r2SCAN+U gives CeH2CP2O6 [C2/m] a high-frequency edge of the phonon DOS of 3081 cm-1, an ω<sub>LO</sub>,max at Γ of 3081 cm-1, an average phonon frequency of 688 cm-1, a Debye temperature θ<sub>D</sub> from the average phonon frequency of 1319 K, a largest gap in the phonon spectrum of 1610 cm-1 and a ZPVE of 127.9 meV atom⁻¹. r²SCAN gives BaMgO2 [Cmcm] a high-frequency edge of the phonon DOS of 699 cm-1, an ω<sub>LO</sub>,max at Γ of 699 cm-1, an average phonon frequency of 290 cm-1, a Debye temperature θ<sub>D</sub> from the average phonon frequency of 557 K, a largest gap in the phonon spectrum of 15 cm-1 and a ZPVE of 54.0 meV atom⁻¹. r²SCAN gives EuOF [R-3m] a high-frequency edge of the phonon DOS of 539 cm-1, an ω<sub>LO</sub>,max at Γ of 539 cm-1, an average phonon frequency of 267 cm-1, a Debye temperature θ<sub>D</sub> from the average phonon frequency of 512 K, a largest gap in the phonon spectrum of 0 cm-1 and a ZPVE of 49.7 meV atom⁻¹. r2SCAN+rVV10 predicts that BiBr2Cl [C2/m] has a high-frequency edge of the phonon DOS of 232 cm-1 and an ω<sub>LO</sub>,max at Γ of 232 cm-1. r²SCAN predicts that Ca10(O2)(PO4)6 [P-3] has a high-frequency edge of the phonon DOS of 1141 cm-1, an ω<sub>LO</sub>,max at Γ of 1141 cm-1, an average phonon frequency of 444 cm-1, a Debye temperature θ<sub>D</sub> from the average phonon frequency of 852 K, a largest gap in the phonon spectrum of 214 cm-1 and a ZPVE of 82.6 meV atom⁻¹. r2SCAN+U gives CrNiAg<sub>2</sub>F<sub>7</sub> weberite a high-frequency edge of the phonon DOS of 629 cm-1, an ω<sub>LO</sub>,max at Γ of 602 cm-1, an average phonon frequency of 253 cm-1, a Debye temperature θ<sub>D</sub> from the average phonon frequency of 485 K, a largest gap in the phonon spectrum of 0 cm-1 and a ZPVE of 47.0 meV atom⁻¹. r2SCAN+U predicts that CoAgF<sub>3</sub> [R-3c, rhombohedral] has a high-frequency edge of the phonon DOS of 502 cm-1, an average phonon frequency of 211 cm-1, a Debye temperature θ<sub>D</sub> from the average phonon frequency of 405 K, a largest gap in the phonon spectrum of 0 cm-1, a ZPVE of 39.3 meV atom⁻¹ and a constant-volume specific heat (Cv, 298 K) of 0.500 kJ/(kg K). r²SCAN predicts that HfZnCa<sub>2</sub>S<sub>5</sub> [Cmc2<sub>1</sub>, orthorhombic] has a high-frequency edge of the phonon DOS of 365 cm-1, an ω<sub>LO</sub>,max at Γ of 363 cm-1, an average phonon frequency of 196 cm-1, a Debye temperature θ<sub>D</sub> from the average phonon frequency of 376 K, a largest gap in the phonon spectrum of 0 cm-1 and a ZPVE of 36.5 meV atom⁻¹.